First-principles data

Q: What does DFT (r2SCAN) give for strontium magnesium germanide (SrMgGe) (space group Pnma)?
A: The volume of the unit cell is 309.2 Å³ and the number of atoms in the cell is 12.

Task: estimate the DFT (r2SCAN) result for KLuW (space group C2/c).
Answer: volume of the unit cell (Z = 4) 616.8 Å³

Task: estimate the mBEEF result for Zr$_{2}$Ir$_{2}$SiGe (space group Pmn2$_{1}$).
Answer: volume of the unit cell (12 atoms) 192.3 Å³

Task: estimate the DFT (r2SCAN) result for iridium indium boride (Ir$_{3}$InB$_{2}$) (space group Pmma).
Answer: volume of the unit cell 153.5 Å³ and number of atoms in the cell 12

Task: estimate the DFT (PBEsol) result for ZrNb$_{3}$Os intermetallic (space group R3m).
Answer: volume of the unit cell (hexagonal axes, 15 atoms) 257.1 Å³

Task: estimate the DFT (LDA) result for Sc2In2YN5 (space group R3m).
Answer: volume of the unit cell (hexagonal axes, Z = 3) 362.0 Å³ and volume per atom 12.07 Å³

Q: What does SOGGA give for MgTi$_{2}$Cu$_{3}$ intermetallic (space group P4/mmm)?
A: The volume of the unit cell is 86.09 Å³, the number of atoms in the cell is 6 and the volume per atom is 14.35 Å³.

Q: What does hybrid DFT (HSE06) give for strontium platinum tungsten oxide (SrPtWO$_{6}$) (space group P312)?
A: The volume of the unit cell (9 atoms) is 126.7 Å³.

Q: What does DFT (r2SCAN) give for YTi$_{53}$C$_{27}$N$_{27}$ (space group P1)?
A: The volume of the unit cell is 1068 Å³, the number of formula units Z is 1 and the volume per atom is 9.890 Å³.

Task: estimate the DFT (LDA) result for MgBeSe2 (space group I-42d).
Answer: volume of the unit cell 326.8 Å³ and number of atoms in the cell 16

Q: What does HSE06+D3 give for Mg3BeSe4 (space group I-42m)?
A: The volume of the unit cell (Z = 2) is 364.3 Å³.

Q: What does PET-MAD-S 1.6+D3(BJ) (machine-learned potential) give for Bi$_{4}$TeSe$_{3}$S$_{2}$ (space group Cm)?
A: The volume of the unit cell is 572.4 Å³ and the number of atoms in the cell is 20.

Q: What does SevenNet-l3i5+D3(BJ) (machine-learned potential) give for Ga$_{2}$SeS (space group C2/m)?
A: The volume of the unit cell is 369.5 Å³, the number of formula units Z is 4 and the volume per atom is 23.09 Å³.

Q: What does DFT (r2SCAN) give for yttrium iron antimonide (Y$_{3}$FeSb) (space group Pm$\bar{3}$m)?
A: The volume of the unit cell (Z = 1) is 131.0 Å³ and the volume per atom is 26.21 Å³.

Q: What does r2SCAN+rVV10 give for In7AlSe20 (space group Cm)?
A: The volume of the unit cell is 1534 Å³ and the number of atoms in the cell is 56.

Task: estimate the DFT (PBEsol) result for Mn$_{2}$NiSn$_{3}$ intermetallic (space group Cmmm).
Answer: volume of the unit cell (Z = 2) 210.6 Å³

Task: estimate the r2SCAN+U result for cobalt iron vanadium oxide (CoFeVO$_{4}$) (space group P4$_{1}$).
Answer: volume of the unit cell (Z = 4) 296.2 Å³

Task: estimate the PBE+U result for manganese cobalt cadmium oxide (Mn$_{3}$Co$_{4}$CdO$_{12}$) (space group Im$\bar{3}$).
Answer: volume of the unit cell (Z = 2) 396.0 Å³ and volume per atom 9.900 Å³

Task: estimate the PET-MAD-S 1.6 (machine-learned potential) result for titanium antimonide (Ti$_{5}$Sb) (space group Cmmm).
Answer: volume of the unit cell (Z = 2) 213.5 Å³

Q: What does SevenNet-l3i5 (machine-learned potential) give for K$_{4}$Ba$_{4}$Hg$_{4}$Bi$_{3}$Sb (space group P$\bar{4}$3m)?
A: The volume of the unit cell (Z = 1) is 622.8 Å³ and the volume per atom is 38.93 Å³.

Task: estimate the r2SCAN+rVV10 result for selenium oxydifluoride (space group Pca2$_{1}$).
Answer: volume of the unit cell (Z = 4) 245.8 Å³

Q: What does r2SCAN+rVV10 give for Ag$_{2}$Mn$_{4}$GeTe$_{3}$ (space group P$\bar{4}$m2)?
A: The volume of the unit cell (10 atoms) is 247.2 Å³.

Q: What does r2SCAN+rVV10 give for In$_{2}$Nb$_{3}$HS$_{6}$ (space group P$\bar{3}$c1)?
A: The volume of the unit cell (24 atoms) is 488.2 Å³ and the volume per atom is 20.34 Å³.

Q: What does DFT (r2SCAN) give for titanium aluminum nitride (Ti$_{3}$AlN$_{4}$) (space group Pm$\bar{3}$m)?
A: The volume of the unit cell is 74.43 Å³, the number of atoms in the cell is 8 and the volume per atom is 9.304 Å³.